DFT results

CeY3S6(100) slab (space group P21/m), terminated by Ce over S / DFT-r2SCAN / lowest empty surface level below the bottom of the conduction band: 0.12 eV / mean in-plane tensile surface stress: 1.4 N/m
LiCeP4O12(001) slab (space group C2/c), terminated by O (out of PO2) over O, PO (out of PO2) and PO / r2SCAN+U / lowest empty surface level below the bottom of the conduction band: 0.23 eV / mean in-plane tensile surface stress: 0.3 N/m
Y3ScO6(110) slab (space group Cmc21), terminated by O over YO / DFT-r2SCAN / lowest empty surface level below the bottom of the conduction band: 0.27 eV / mean in-plane tensile surface stress: -0.4 N/m
CoSO4 (space group Cmcm), (001) surface, ending in half a plane of Co over O / r2SCAN+U / lowest empty surface level below the bottom of the conduction band: 0.80 eV / mean in-plane tensile surface stress: -0.3 N/m
Ba2Ru7O18 (space group P-1), (010) surface, ending in half a plane of RuO2 over O / DFT-r2SCAN / lowest empty surface level below the bottom of the conduction band: 0.11 eV / mean in-plane tensile surface stress: -0.2 N/m
Fe(BF4)F (space group C2/c), (001) surface, ending in half a plane of Fe over F / r2SCAN+U / lowest empty surface level below the bottom of the conduction band: 0.63 eV / mean in-plane tensile surface stress: 0.3 N/m
chalcopyrite CdSiP2(110) slab, terminated by P over CdSi / DFT-r2SCAN / lowest empty surface level below the bottom of the conduction band: 0.34 eV / mean in-plane tensile surface stress: 0.9 N/m